Simulation summary

monoclinic Ba$_3$Bi$_6$MgSe$_{13}$ (space group P2$_1$/m) | r2SCAN+rVV10 | electric field gradient V$_{zz}$ at Mg: -0.43 ×10²¹ V/m² | η$_Q$(Mg): 0.74 | magnitude of e²qQ/h at the Mg site: 2.06 MHz | max. NQR freq. (Mg): 0.570 MHz
tetragonal ScRh$_8$ (space group I4/mmm) | DFT (r2SCAN) | electric field gradient V$_{zz}$ at Sc: 0.23 ×10²¹ V/m² | η$_Q$(Sc): 0.00 | magnitude of e²qQ/h at the Sc site: 1.23 MHz | max. NQR freq. (Sc): 0.263 MHz
monoclinic PtSeO$_3$ (space group C2/m) | r2SCAN+rVV10 | electric field gradient V$_{zz}$ at Se: -36.2 ×10²¹ V/m² | η$_Q$(Se): 0.14
hexagonal Pd$_6$GeAs$_2$ (space group P$\bar{6}$2m) | DFT (r2SCAN) | electric field gradient V$_{zz}$ at Ge: -1.88 ×10²¹ V/m² | η$_Q$(Ge): 0.00 | magnitude of e²qQ/h at the Ge site: 8.92 MHz | max. NQR freq. (Ge): 1.49 MHz | electric field gradient V$_{zz}$ at As: 5.66 ×10²¹ V/m² | η$_Q$(As): 0.00
orthorhombic Ca$_4$Cu$_3$Ga (space group Pmm2) | DFT (r2SCAN) | electric field gradient V$_{zz}$ at Ga: 4.27 ×10²¹ V/m² | η$_Q$(Ga): 0.46 | magnitude of e²qQ/h at the Ga site: 17.6 MHz | max. NQR freq. (Ga): 9.13 MHz
monoclinic Ca$_6$Sb$_2$PS (space group P2$_1$/c) | r2SCAN+rVV10 | electric field gradient V$_{zz}$ at Sb: -6.22 ×10²¹ V/m² | η$_Q$(Sb): 0.52 | magnitude of e²qQ/h at the Sb site: 81.7 MHz | max. NQR freq. (Sb): 23.4 MHz | electric field gradient V$_{zz}$ at P: -2.27 ×10²¹ V/m² | η$_Q$(P): 0.81
monoclinic Pd$_8$Ga$_2$Al (space group C2/m) | DFT (r2SCAN) | electric field gradient V$_{zz}$ at Ga: 3.72 ×10²¹ V/m² | η$_Q$(Ga): 0.86 | magnitude of e²qQ/h at the Ga site: 15.4 MHz | max. NQR freq. (Ga): 8.58 MHz | electric field gradient V$_{zz}$ at Al: -1.57 ×10²¹ V/m² | η$_Q$(Al): 0.07
tetragonal CaMg$_8$Ag$_4$ (space group I4/mmm) | DFT (r2SCAN) | electric field gradient V$_{zz}$ at Ca: -0.38 ×10²¹ V/m² | η$_Q$(Ca): 0.00 | magnitude of e²qQ/h at the Ca site: 0.373 MHz | max. NQR freq. (Ca): 0.080 MHz | electric field gradient V$_{zz}$ at Ag: -4.42 ×10²¹ V/m² | η$_Q$(Ag): 0.56
tetragonal LaPt$_2$GaAl (space group I$\bar{4}$m2) | DFT (r2SCAN) | electric field gradient V$_{zz}$ at La: 11.8 ×10²¹ V/m² | η$_Q$(La): 0.00 | magnitude of e²qQ/h at the La site: 58.9 MHz | max. NQR freq. (La): 12.6 MHz | electric field gradient V$_{zz}$ at Ga: -1.39 ×10²¹ V/m² | η$_Q$(Ga): 0.00
tetragonal BaSc$_2$Bi$_2$S (space group P4/mmm) | r2SCAN+rVV10 | electric field gradient V$_{zz}$ at S: 2.71 ×10²¹ V/m² | η$_Q$(S): 0.00 | magnitude of e²qQ/h at the S site: 4.56 MHz | max. NQR freq. (S): 2.28 MHz
monoclinic BaMg$_3$Pt$_2$ (space group C2/m) | DFT (r2SCAN) | electric field gradient V$_{zz}$ at Ba: -5.59 ×10²¹ V/m² | η$_Q$(Ba): 0.47 | magnitude of e²qQ/h at the Ba site: 31.9 MHz | max. NQR freq. (Ba): 16.5 MHz
cubic LaY$_6$Te$_8$ (space group Fm$\bar{3}$m) | r2SCAN+rVV10 | electric field gradient V$_{zz}$ at La: 0.00 ×10²¹ V/m² | electric field gradient V$_{zz}$ at Y: -1.29 ×10²¹ V/m² | η$_Q$(Y): 0.93
monoclinic Sc$_6$SiAs$_2$Se$_3$ (space group C2/m) | DFT (r2SCAN) | electric field gradient V$_{zz}$ at Si: -0.27 ×10²¹ V/m² | η$_Q$(Si): 0.87 | electric field gradient V$_{zz}$ at As: 0.28 ×10²¹ V/m² | η$_Q$(As): 0.49 | magnitude of e²qQ/h at the As site: 2.09 MHz | max. NQR freq. (As): 1.09 MHz
orthorhombic HfWB$_2$ (space group Amm2) | DFT (r2SCAN) | electric field gradient V$_{zz}$ at Hf: 1.55 ×10²¹ V/m² | η$_Q$(Hf): 0.06 | magnitude of e²qQ/h at the Hf site: 127 MHz | max. NQR freq. (Hf): 27.1 MHz | electric field gradient V$_{zz}$ at W: 10.4 ×10²¹ V/m² | η$_Q$(W): 0.27
trigonal Pb$_2$Bi$_2$Te$_4$S (space group P$\bar{3}$m1) | r2SCAN+rVV10 | electric field gradient V$_{zz}$ at Pb: -0.60 ×10²¹ V/m² | η$_Q$(Pb): 0.00 | electric field gradient V$_{zz}$ at Bi: 2.48 ×10²¹ V/m² | η$_Q$(Bi): 0.00 | magnitude of e²qQ/h at the Bi site: 25.3 MHz | max. NQR freq. (Bi): 4.21 MHz
AgHg2PaI6 (space group P-3m1) | r2SCAN+rVV10 | electric field gradient V$_{zz}$ at Ag: 1.55 ×10²¹ V/m² | η$_Q$(Ag): 0.00 | electric field gradient V$_{zz}$ at Pa: -0.73 ×10²¹ V/m² | η$_Q$(Pa): 0.00 | electric field gradient V$_{zz}$ at I: -15.7 ×10²¹ V/m² | η$_Q$(I): 0.77
Zr6AlO (space group R-3) | DFT (r2SCAN) | electric field gradient V$_{zz}$ at Zr: 1.67 ×10²¹ V/m² | η$_Q$(Zr): 0.87 | magnitude of e²qQ/h at the Zr site: 7.10 MHz | max. NQR freq. (Zr): 1.92 MHz | electric field gradient V$_{zz}$ at Al: 0.93 ×10²¹ V/m² | η$_Q$(Al): 0.00
monoclinic Pd$_5$Au$_5$In$_2$ (space group C2/m) | DFT (r2SCAN) | electric field gradient V$_{zz}$ at In: 3.52 ×10²¹ V/m² | η$_Q$(In): 0.14 | magnitude of e²qQ/h at the In site: 65.7 MHz | max. NQR freq. (In): 10.9 MHz
monoclinic tungsten trioxide (space group P2$_1$/c) | DFT (r2SCAN) | electric field gradient V$_{zz}$ at W: 17.6 ×10²¹ V/m² | η$_Q$(W): 0.34
tetragonal Sr$_2$CaCl$_6$ (space group P4$_2$/mnm) | r2SCAN+rVV10 | electric field gradient V$_{zz}$ at Sr: 2.49 ×10²¹ V/m² | η$_Q$(Sr): 0.48 | magnitude of e²qQ/h at the Sr site: 18.4 MHz | max. NQR freq. (Sr): 3.01 MHz | electric field gradient V$_{zz}$ at Ca: -0.76 ×10²¹ V/m² | η$_Q$(Ca): 1
FePtAs6 (space group C2/m) | DFT (r2SCAN) | electric field gradient V$_{zz}$ at Fe: -1.44 ×10²¹ V/m² | η$_Q$(Fe): 0.79
trigonal La$_2$MgS$_3$ (space group P$\bar{3}$m1) | DFT (r2SCAN) | electric field gradient V$_{zz}$ at La: -3.87 ×10²¹ V/m² | η$_Q$(La): 0.00 | magnitude of e²qQ/h at the La site: 19.3 MHz | max. NQR freq. (La): 4.13 MHz | electric field gradient V$_{zz}$ at Mg: 0.32 ×10²¹ V/m² | η$_Q$(Mg): 0.00
tetragonal Ti$_{12}$RhAl$_3$ (space group P4/mmm) | DFT (r2SCAN) | electric field gradient V$_{zz}$ at Rh: -3.47 ×10²¹ V/m² | η$_Q$(Rh): 0.00
orthorhombic Ti$_3$Nb$_2$Zn$_3$ (space group Immm) | DFT (r2SCAN) | electric field gradient V$_{zz}$ at Nb: -1.56 ×10²¹ V/m² | η$_Q$(Nb): 0.03 | magnitude of e²qQ/h at the Nb site: 12.1 MHz | max. NQR freq. (Nb): 2.02 MHz
hexagonal WMoTe$_2$Se$_2$ (space group P$\bar{6}$m2) | r2SCAN+rVV10 | electric field gradient V$_{zz}$ at W: -14.5 ×10²¹ V/m² | η$_Q$(W): 0.00 | electric field gradient V$_{zz}$ at Mo: -8.61 ×10²¹ V/m² | η$_Q$(Mo): 0.00 | magnitude of e²qQ/h at the Mo site: 4.58 MHz | max. NQR freq. (Mo): 1.37 MHz
monoclinic Y$_3$Mg$_2$In$_4$ (space group C2/m) | DFT (r2SCAN) | electric field gradient V$_{zz}$ at Mg: 1.48 ×10²¹ V/m² | η$_Q$(Mg): 0.10 | magnitude of e²qQ/h at the Mg site: 7.10 MHz | max. NQR freq. (Mg): 2.13 MHz
orthorhombic Ti$_3$Pd$_2$Al$_3$ (space group Pmmm) | DFT (r2SCAN) | electric field gradient V$_{zz}$ at Pd: 5.73 ×10²¹ V/m² | η$_Q$(Pd): 0.32 | magnitude of e²qQ/h at the Pd site: 91.5 MHz | max. NQR freq. (Pd): 26.9 MHz
Pt2AgB (space group Cmcm) | DFT (r2SCAN) | electric field gradient V$_{zz}$ at Ag: -2.20 ×10²¹ V/m² | η$_Q$(Ag): 0.55 | η$_Q$(B): 0.23
monoclinic Cs$_2$BaIn$_2$I$_6$ (space group C2/m) | r2SCAN+rVV10 | electric field gradient V$_{zz}$ at Cs: -3.61 ×10²¹ V/m² | η$_Q$(Cs): 0.61 | magnitude of e²qQ/h at the Cs site: 0.299 MHz | max. NQR freq. (Cs): 0.062 MHz | electric field gradient V$_{zz}$ at Ba: -2.75 ×10²¹ V/m² | η$_Q$(Ba): 0.82
rhombohedral CoAu$_6$Zn$_{12}$ (space group R$\bar{3}$m) | DFT (r2SCAN) | electric field gradient V$_{zz}$ at Co: -2.29 ×10²¹ V/m² | η$_Q$(Co): 0.00 | magnitude of e²qQ/h at the Co site: 23.2 MHz | max. NQR freq. (Co): 4.98 MHz
orthorhombic CrMnP$_2$ (space group Pmn2$_1$) | DFT (r2SCAN) | electric field gradient V$_{zz}$ at Cr: -1.69 ×10²¹ V/m² | η$_Q$(Cr): 0.56 | magnitude of e²qQ/h at the Cr site: 6.13 MHz | max. NQR freq. (Cr): 3.22 MHz | electric field gradient V$_{zz}$ at Mn: -2.71 ×10²¹ V/m² | η$_Q$(Mn): 0.93
tetragonal YMg$_2$Pt$_3$ (space group P4/mmm) | DFT (r2SCAN) | electric field gradient V$_{zz}$ at Y: 2.27 ×10²¹ V/m² | η$_Q$(Y): 0.00 | electric field gradient V$_{zz}$ at Mg: 0.53 ×10²¹ V/m² | η$_Q$(Mg): 0.00 | magnitude of e²qQ/h at the Mg site: 2.57 MHz | max. NQR freq. (Mg): 0.771 MHz